When Cu₂HgTiS₄ (I-42m, No. 121) is calculated with SevenNet-l3i5 (machine-learned potential), the unit-cell volume (Z = 2) is 330.2 Å³.

We ran DFT-PBEsol on MgRhZn (P-62m) and found that its cell volume is 141.6 Å³ and its number of atoms in the cell is 9.

We ran SOGGA on Cd₃Zn₅O₈ (P3m1, No. 156) and found that its volume of the unit cell is 212.8 Å³, its number of formula units Z is 1 and its volume per atom is 13.30 Å³.

We ran rVV10 on C4H6 (C2/m) and found that its cell volume is 176.6 Å³ and its number of formula units Z is 2.

We ran PBE+D3(BJ) on CsAuO (I4/mmm, No. 139) and found that its unit-cell volume (Z = 8) is 643.0 Å³.

When GaSi23 (Pm-3n) is calculated with DFT (r2SCAN), the unit cell volume (Z = 2) is 1058 Å³.

When ThGe2O6 (P-31m) is calculated with DFT (r2SCAN), the cell volume is 107.4 Å³, the number of atoms in the cell is 9 and the volume per atom is 11.93 Å³.

When Rb₂Ac₂SeS₃ (Pm, No. 6) is calculated with r²SCAN+rVV10, the unit cell volume is 266.6 Å³ and the number of atoms in the cell is 8.